{"formula": "BaCo2(P2O7)2", "sg": "P-1", "xc": "r2SCAN+U", "maximum spin moment within an atomic sphere [Bohr magnetons]": 3.08}
{"formula": "ZrTaPt6", "sg": "P6_3/mmc", "xc": "r2SCAN", "rigidity modulus [GPa]": 110, "E-modulus [GPa]": 289}